First-principles data

| Crystal | Symmetry | System | Theory | Remark | Result | lab value |
|---|---|---|---|---|---|---|
| hexagonal close-packed Y | - | - | PET-OMat-S (machine-learned potential) | without LO-TO splitting | highest-frequency Γ mode without LO–TO splitting 141 cm-1 | - |
| Li2Mo3Ir15 | C2/m | - | r2SCAN meta-GGA | - | magnetization M 0.00 Bohr magnetons per atom | - |
| ordered ZnS0.625Se0.375 | P3m1 | +2% equibiaxial strain in (0001), other strain components zero | r2SCAN meta-GGA | - | hole effective mass (harmonic mean over directions) 0.461 m_0; strain energy 8.184 meV/atom; average in-plane stress (tensile positive) 3.179 GPa | - |
| TaTlSI4 | C2 | - | HSE06 hybrid DFT | - | calculated band gap E_g 1.85 eV | - |
| hexagonal close-packed La | - | - | DFT-LDA | - | mean magnitude of the group velocity on the Fermi surface 3.796 10⁵ m/s | - |
| Y3LiNa2S6 | C2/m | - | DFT-LDA | - | hole effective mass (harmonic mean over directions) 0.640 m_0; Hill shear modulus 34.66 GPa; isotropic Young's modulus in the Voigt–Reuss–Hill (VRH) scheme 85.77 GPa; maximum zone-centre phonon frequency ω_max of the modelled cell 285.2 cm-1; mixing energy relative to NaYS2 and LiYS2 in the R-3m structure 8.712 meV/atom; polycrystalline Poisson's ratio ν (Hill average) 0.237 | - |
| zinc-blende BP | F-43m | (001)-plane biaxial strain: +1.5% | GW (G0W0@PBE) | - | calculated band gap E_g 1.63 eV | unstrained BP (F-43m): band gap 2.0 eV (298 K) |
| K5Co2S6 | C2/m | - | DFT (PBE) | - | V/N 29.6 Å³ per atom | - |
| VTa2C2 | R3m | - | r2SCAN meta-GGA | - | V/N 11.9 Å³ per atom | - |
| LuBaF5 | P4/nbm | gap: HSE06, wavelength: 589, thickness: 500 | r2SCAN with independent particles and HSE06's gap | - | variation of the optical absorption onset with polarisation 0.34 eV; linear absorption coefficient at a wavelength of 589 nm 0.00 per μm; ε_∞ (IPA) 2.53; Abbe number (ν_d) 98.8 | - |
| Ru2AcB2(111) surface | Fddd | - | DFT (PBE) | - | surface energy per unit area 1.34 J m-2 | - |
| Pt2BaB | P4/mbm | wavelength: 633, thickness: 10 | PBEsol, from the optical spectrum | - | free-carrier plasma energy 3.33 eV | - |
| NiAs-type PtSb | - | - | DFT (PBEsol) | - | elastic Debye temperature θ_D 203.8 K | - |
| Al3N2P | P3m1 | lattice parameters set to Ga3N2P values | DFT (PBEsol) | doubtful | polarization-averaged intraband plasma energy 2.095 eV; bare in-plane plasma frequency ω_p,ab 2.246 eV; Drude plasma energy ħω_p along the c axis 1.756 eV; out-of-plane (c-axis) ρλ product 87.78 10⁻¹⁶ Ω m² | - |
| Bi2HgCs4 | C2/m | - | r2SCAN+rVV10 | - | heat of formation -0.52 eV atom⁻¹ | - |
| KRuF4 | Cmcm | - | r2SCAN linear response | - | magnon band width W_mag (linear-response method) 65 meV; linear-response Curie–Weiss temperature Θ_CW -128 K; spin-wave velocity (linear response) 36.2 km/s | - |
| Be3CuNa2P3 | P63/mmc | - | r2SCAN+rVV10 | - | theoretical density 2.79 g/cm3; crystal binding energy relative to isolated atoms 3.58 eV atom⁻¹ | - |
| Mo2TiNb | Cmmm | - | AM05 | - | D(E) averaged from about 0.2 eV below to about 0.2 eV above E_F 1.050 states/eV per atom; mean magnitude of the group velocity on the Fermi surface 4.079 10⁵ m/s | - |
| CuMnF6 | P-1 | - | DFT (PBE) | - | theoretical density 3.87 g/cm3; formation energy with respect to competing phases -38 meV/atom; crystal binding energy relative to isolated atoms 3.82 eV atom⁻¹; electronic density of states at the Fermi level N(E_F) 0.20 per eV per atom | - |
| Pb4AsSe3 | R-3m | - | r2SCAN meta-GGA | - | V/N 28.6 Å³ per atom | - |
| SnPb2S2Se | I4/mmm | +1.5% equibiaxial strain in (001), other strain components zero | DFT (PBEsol) | - | calculated band gap E_g 0.00 eV | - |
| Be3Mn8B6 | Cmmm | - | PBEsol, Reuss's bound at 300 K | - | bulk modulus in the Reuss approximation at 300 K calculated with the PBEsol functional 207.1 GPa | - |
| Zn2MgSe2Te | P3m1 | - | DFT (PBEsol) | - | heat of formation -0.73 eV atom⁻¹ | - |
| KPaO3 | Pnma | - | r2SCAN, of the electrons alone, at long wavelengths | - | birefringence Δn 0.002; optical refractive index 2.033 | - |
| hexagonal diamond Si | P63/mmc | at p = 8 GPa | rSCAN | - | hole effective mass (harmonic mean over directions) 0.258 m_0 | Si (phase not stated) at ambient pressure: hole mass 0.16 m_e (smallest effective mass) |
| AlIn2As3 | I-4m2 | - | PET-OMAD-S (machine-learned potential) | - | c44 36.66 GPa; polycrystalline Poisson's ratio ν (Hill average) 0.294; Vickers hardness (empirical model) 4.142 GPa; speed of sound (longitudinal, polycrystalline) 4.314 km/s; polycrystalline transverse sound velocity 2.328 km/s; elastic Debye temperature θ_D 260.1 K | - |
| Y3Al | P63/mmc | - | phonons alone in PBEsol, at 300 K | - | electron MFP at 300 K 1.9 nm | - |
| Li2C2O4 | C2/m | - | DD-r2SCANH | - | calculated band gap E_g 7.06 eV | - |
| zircon-type NbBO4 | - | - | r2SCAN+D4 | - | heat of formation -2.84 eV atom⁻¹ | - |
| LaLuSe3 | Cmcm | - | r2SCAN meta-GGA | without LO-TO splitting | highest-frequency Γ mode without LO–TO splitting 213 cm-1 | - |
| ZrCdBr6 | P-31c | - | r2SCAN+D4 | - | V/N 32.5 Å³ per atom | - |
| RbB3O5 | P212121 | - | r2SCAN meta-GGA | - | magnetization M 0.00 Bohr magnetons per atom | - |